Calculated properties

formula, functional, remark, result, measured
GaN/In₀.₁₈₇₅Al₀.₄₃₇₅Ga₀.₃₇₅N heterostructure grown on GaN(0001), HSE06 + SOC, this method failed a lab check: barrier for holes, valence band offset ΔE_v (positive if lower in the second layer) 0.076 eV, -
Al₀.₆₈₇₅Ga₀.₃₁₂₅P₀.₈₁₂₅Sb₀.₁₈₇₅/Ge heterostructure grown on Ge(110), HSE06 + SOC, -, valence band offset ΔE_v (positive if lower in the second layer) -1.002 eV; calculated band gap of the first layer 1.668 eV; calculated band gap of the second layer 0.716 eV, -
InSb/CdTe heterostructure grown on InSb(110), HSE06 + SOC, -, valence band offset ΔE_v (positive if lower in the second layer) 0.708 eV; calculated band gap of the first layer 0.077 eV; calculated band gap of the second layer 1.267 eV, the interface of InSb with CdTe: valence band offset 0.87 eV (InSb's edge is the higher)
YScO₃/Ba₀.₅Sr₀.₅Sn₀.₂₅Ge₀.₇₅O₃ heterostructure grown on Na₀.₅Ag₀.₅TaO₃(001), a dielectric-dependent hybrid + SOC, -, valence band offset ΔE_v (positive if lower in the second layer) 0.245 eV; calculated band gap of the first layer 6.842 eV; calculated band gap of the second layer 2.310 eV, -